Computed values

Task: estimate the DFT (PBEsol) result for NaClF₂ (R3̄m).
Answer: volume of the conventional unit cell (hexagonal axes) 187.9 Å³ and number of atoms in the cell 12

Task: estimate the r2SCAN meta-GGA result for CaPtAs (I4₁md).
Answer: volume of the conventional unit cell 255.2 Å³, number of formula units Z 4 and volume per atom 21.27 Å³

Task: estimate the r2SCAN+rVV10 result for CsCaPSe₄ (P2₁/m).
Answer: volume of the conventional unit cell (Z = 2) 423.9 Å³

Q: What does r2SCAN meta-GGA give for LiAuC₂ (P6̄m2)?
A: The volume of the conventional unit cell (Z = 1) is 64.56 Å³.

Task: estimate the DFT (PBEsol) result for BaCaSn₂O₆ (Amm2).
Answer: volume of the conventional unit cell 272.5 Å³, number of atoms in the cell 20 and volume per atom 13.62 Å³

Q: What does r2SCAN meta-GGA give for Zr₄SnC₂ (Cmcm)?
A: The volume of the conventional unit cell (28 atoms) is 486.4 Å³ and the volume per atom is 17.37 Å³.

Task: estimate the rigid-ion Morse (force field) result for ZrSiO₄ (F4̄3m).
Answer: volume of the conventional unit cell (24 atoms) 585.0 Å³ and volume per atom 24.37 Å³

Q: What does DFT (PBEsol) give for Rh₃NiAl₄ (P4/mmm)?
A: The volume of the conventional unit cell (8 atoms) is 102.4 Å³.

Task: estimate the DFT (PBEsol) result for MnLi (Pm-3m) (remark: not the ground state).
Answer: volume of the conventional unit cell (Z = 1) 27.69 Å³

Q: What does HISS give for CaAuP (Amm2)?
A: The volume of the conventional unit cell is 126.2 Å³ and the number of atoms in the cell is 6.

Task: estimate the r2SCAN meta-GGA result for TaFeCo₄ (P4/mmm).
Answer: volume of the conventional unit cell (Z = 1) 74.22 Å³

Task: estimate the EAM (force field) result for Co₂PdNi₃ (P3m1).
Answer: volume of the conventional unit cell (6 atoms) 70.78 Å³

Task: estimate the r2SCAN+U result for Nd₂CuO₄ (Cmce).
Answer: volume of the conventional unit cell (28 atoms) 367.6 Å³

Task: estimate the BEEF-vdW result for NiMoSb₂ (P6₃/mmc).
Answer: volume of the conventional unit cell 153.7 Å³ and number of atoms in the cell 8

Q: What does PBE+U give for Mn₂InAsO₆ (Cmcm)?
A: The volume of the conventional unit cell is 610.0 Å³ and the number of atoms in the cell is 40.

Task: estimate the MS-B86bl result for Ca₂CdPt₄Ge₃ (P4̄m2).
Answer: volume of the conventional unit cell (Z = 1) 194.3 Å³

Q: What does HSE06 hybrid DFT give for NiCu₄Ag₂In₂ (C2/m)?
A: The volume of the conventional unit cell (18 atoms) is 271.7 Å³.

Q: What does r2SCAN+rVV10 give for V3Te4Se2 (P3m1)?
A: The volume of the conventional unit cell is 223.4 Å³ and the number of formula units Z is 1.

Q: What does rVV10 give for ZrHf₂S₂Se₄ (P3m1)?
A: The volume of the conventional unit cell (Z = 1) is 223.6 Å³.

Q: What does DFT (PBEsol) give for corundum-type Ti2O3 (R-3c)?
A: The volume of the conventional unit cell (hexagonal axes) is 306.1 Å³ and the number of atoms in the cell is 30.

Task: estimate the r2SCAN meta-GGA result for Ba₂CuZn₆Al (R3̄m).
Answer: volume of the conventional unit cell (hexagonal axes, Z = 3) 651.3 Å³

Task: estimate the r2SCAN meta-GGA result for AgCu2AsS4 (Pmn21).
Answer: volume of the conventional unit cell 311.5 Å³ and number of atoms in the cell 16

Q: What does r2SCAN+rVV10 give for NbTe₃ (Cmcm)?
A: The volume of the conventional unit cell (Z = 4) is 429.0 Å³.

Q: What does r2SCAN meta-GGA give for Be₂CdZn₂S₅ (R3m)?
A: The volume of the conventional unit cell (hexagonal axes, Z = 3) is 555.3 Å³ and the volume per atom is 18.51 Å³.